Compound  Symmetry  Functional  Result
Co₃Rh  Pmm2  r2SCAN meta-GGA  unit cell volume 47.16 Å³; number of formula units Z 1
Pt₆GaSn  Fm3̄m  r2SCAN meta-GGA  unit-cell volume (32 atoms) 501.4 Å³; volume per atom 15.67 Å³
cesium hexafluororhenate(IV)  P3̄m1  r2SCAN meta-GGA  unit-cell volume 169.7 Å³; number of formula units Z 1; volume per atom 18.86 Å³
plattnerite (lead dioxide)  -  r²SCAN+rVV10  cell volume V 85.03 Å³; number of formula units Z 2; volume per atom 14.17 Å³
magnesium alanate  P1  vdW-DF-cx  unit-cell volume (Z = 1) 110.2 Å³
chromium nitride  P6̄m2  DFT (PBEsol)  cell volume (2 atoms) 15.61 Å³
TiCuAl₂  P4/mmm  mBEEF  unit cell volume (Z = 1) 57.43 Å³
Ag₂TiWO₆  R3  HSE06 hybrid DFT  unit-cell volume (hexagonal axes, 30 atoms) 392.8 Å³